Crystal	Symmetry	System	Functional	Remark	Result
Ti<sub>3</sub>Si	Pmmn	-	r²SCAN	-	density of states within about 0.2 eV of the Fermi level 0.683 states/eV per atom
Ni5GeSi	P4/mmm	-	GGA-PBEsol	-	density of states within about 0.2 eV of the Fermi level 0.254 states/eV per atom; shear modulus (Hill average) 93.14 GPa; Young's modulus (Hill average) 242.8 GPa; elastic constant C11 304.2 GPa; elastic constant C12 143.7 GPa; elastic constant C13 166.7 GPa
NiScC<sub>2</sub>	P4/nmm	-	OFR2	-	density of states within about 0.2 eV of the Fermi level 0.411 states/eV per atom
Cu<sub>4</sub>CoZr	F-43m	-	MS1	-	density of states within about 0.2 eV of the Fermi level 0.581 states/eV per atom; spin polarisation near the Fermi level -22.28 %; largest spin moment on one atom 1.726 μB
TiAlO3	R-3	(0001) plane strained biaxially by -0.5%	GGA-PBEsol	-	density of states within about 0.2 eV of the Fermi level 0.383 states/eV per atom; spin polarisation near the Fermi level 96.62 %; largest spin moment on one atom 0.694 μB; energy relative to the unstrained cell 0.619 meV/atom; mean in-plane stress, positive in tension -2.178 GPa
CsF<sub>2</sub>	I4/mmm	+3.6% [110]/[001] shear strain	GGA-PBEsol	-	density of states within about 0.2 eV of the Fermi level 0.460 states/eV per atom; mean Fermi velocity 4.975 10⁵ m/s; energy relative to the unstrained cell 0.823 meV/atom; shear stress 0.359 GPa
Pd5ZnSb	P4/mmm	-	GGA-PBEsol	doubtful	density of states within about 0.2 eV of the Fermi level 0.485 states/eV per atom
Al<sub>6</sub>CuNiPt<sub>2</sub>	P3m1	-	r2SCAN+rVV10	-	density of states within about 0.2 eV of the Fermi level 0.187 states/eV per atom
SrMgTaPt2	I-4m2	-	optB86b-vdW	-	density of states within about 0.2 eV of the Fermi level 1.020 states/eV per atom
SnCoTi<sub>4</sub>	P4/mcc	(101)-oriented surface, film thickness 4.0 Å	GGA-PBEsol	-	density of states within about 0.2 eV of the Fermi level 1.487 states/eV per atom
Sc2Ge	P4/nmm	(001) surface, 7.4 Å film	LDA	-	density of states within about 0.2 eV of the Fermi level 0.516 states/eV per atom
PtSe<sub>4</sub>	P2<sub>1</sub>/c	nanosheet, number of layers: 1	r2SCAN+D3(BJ)	-	density of states within about 0.2 eV of the Fermi level 0.332 states/eV per atom
ZnTa	P4/nmm	-	r²SCAN	-	density of states within about 0.2 eV of the Fermi level 0.784 states/eV per atom; mean Fermi velocity 4.489 10⁵ m/s
NiY<sub>5</sub>Se<sub>4</sub>	I4/m	(001) biaxial strain, ε<sub>∥</sub> = +2.4%, ε<sub>⊥</sub> = 0	LDA	-	density of states within about 0.2 eV of the Fermi level 0.768 states/eV per atom
Al<sub>5</sub>PdY	P4/mmm	-	LDA (VWN)	-	density of states within about 0.2 eV of the Fermi level 0.317 states/eV per atom
ordered PdGe<sub>0.4</sub>Si<sub>0.6</sub>	P4/mmm	-	rev-vdW-DF2	-	density of states within about 0.2 eV of the Fermi level 0.443 states/eV per atom